DFT results

compound & symmetry & functional & remark & onset of direct absorption at 1 per μm [eV] & calculated onset above band gap [eV] & onset of direct absorption at 10 per μm [eV] & direct absorption at 589 nm [per μm] & efficiency of an ideal solar cell 0.5 μm thick by direct absorption [%] \\
\hline
C$_{14}$H$_{18}$O$_{7}$ & P2$_{1}$ & r²SCAN+rVV10 shifted to the HSE06 gap & - & 5.63 & 0.02 & 5.65 & 0.00 & 0.0 \\
Li$_{3}$BiS$_{3}$ & R$\bar{3}$ & r²SCAN shifted to the HSE06 gap & - & 3.28 & 0.12 & 3.49 & 0.00 & 2.4 \\
K3TiF8 & Cmcm & r²SCAN shifted to the HSE06 gap & - & 5.18 & 0.80 & 5.53 & 0.00 & 0.0 \\
SrVO$_{3}$Cl & Pnma & r²SCAN shifted to the HSE06 gap & - & 3.55 & 0.12 & 4.59 & 0.00 & 0.9 \\
ZnVTeO$_{6}$ & C2/c & r²SCAN shifted to the HSE06 gap & - & 2.90 & 0.15 & 2.95 & 0.00 & 4.9 \\
Ca$_{2}$PbTeO$_{6}$ & R3 & r²SCAN shifted to the HSE06 gap & - & 3.98 & 0.13 & 4.25 & 0.00 & 0.0 \\
Na$_{2}$SnGeO$_{5}$ & P4/nmm & r²SCAN shifted to the HSE06 gap & - & 3.77 & 0.03 & 4.90 & 0.00 & 0.3 \\
zircon-type erbium orthovanadate & - & r²SCAN shifted to the HSE06 gap & 4f levels left out & 4.84 & 0.36 & 5.24 & 0.00 & 0.0 \\